Calculations on SSeZn2 (P-4m2) with r2SCAN yield a largest squared electromechanical coupling factor for thickness-shear vibration of 0.1 %, a maximum e31,f of 0.06 C/m² and a (e31,f²/ε)_max of 0 GPa.